According to r2SCAN meta-GGA, tetragonal ZnCo2MnC (P4/mmm, tetragonal) has a d(log moment)/d(log volume) of 1.14.
At the r2SCAN meta-GGA level, orthorhombic TiSe (Pnma, orthorhombic) shows a d(log moment)/d(log volume) of 3.40 and a hydrostatic bulk modulus of 107 GPa.
At the r2SCAN meta-GGA level, orthorhombic CrGeON (Pmc2_1, orthorhombic) shows a d(log moment)/d(log volume) of 0.18 and a hydrostatic bulk modulus of 33.7 GPa.
At the r2SCAN meta-GGA level, tetragonal Al3Fe4B2 (P4/mmm, tetragonal) shows a d(log moment)/d(log volume) of 4.71 and a hydrostatic bulk modulus of 188 GPa.